First-principles data

Task: estimate the PBEsol+DMFT result for ZrVNb$_2$ in Imm2.
Answer: largest paramagnetic-state d-shell local moment at long times 1.377 μ_B, largest instantaneous d-shell moment m$_{inst}$ 2.301 μ_B and m*/m$_{band}$ 1.723

Q: What does PBEsol+DMFT give for Ru$_3$CuPtNi$_7$ in Pmmm?
A: The largest paramagnetic-state d-shell local moment at long times is 0.479 μ_B, the largest instantaneous d-shell moment m$_{inst}$ is 1.601 μ_B and the m*/m$_{band}$ is 1.592.

Task: estimate the PBEsol+DMFT result for Hf$_5$Os$_4$Co in P4/mmm (under biaxial strain of +1.5% in the (001) plane).
Answer: largest paramagnetic-state d-shell local moment at long times 0.419 μ_B, largest instantaneous d-shell moment m$_{inst}$ 1.492 μ_B and m*/m$_{band}$ 1.284

Q: What does PBEsol+DMFT give for GdMnRuSi$_2$ in I$\bar{4}$m2 (same cell size and shape as GdMnRuGe$_2$)?
A: The largest paramagnetic-state d-shell local moment at long times is 2.683 μ_B and the largest instantaneous d-shell moment m$_{inst}$ is 3.042 μ_B.